At the MACE-MPA-0 (machine-learned potential) level, zincblende ZnSe shows a unit-cell volume (Z = 4) of 189.9 Å³.
At the DFT-r2SCAN level, Pb3Si2B6O16 (space group No. 2) shows a unit-cell volume of 294.6 Å³ and a number of atoms in the cell of 27.
According to DFT-r2SCAN, KBaBiWO6 (space group No. 11) has a unit-cell volume (20 atoms) of 316.2 Å³.
According to DFT-r2SCAN, TiFeRuRh (space group No. 216) has a unit-cell volume of 222.4 Å³ and a number of atoms in the cell of 16.
According to DFT-r2SCAN, Ca3Ga4 (space group No. 71) has a unit-cell volume (Z = 2) of 345.4 Å³.
At the WC level, Rb8SeSTe2 (space group No. 10) shows a unit-cell volume of 539.8 Å³ and a number of atoms in the cell of 12.
According to DFT-r2SCAN, Ca4Ag3Sn (space group No. 166) has a unit-cell volume (hexagonal axes, Z = 3) of 618.5 Å³.
At the PET-MAD-S 1.6 (machine-learned potential) level, Pb3Si3N8 (space group No. 5) shows a unit-cell volume (28 atoms) of 365.3 Å³.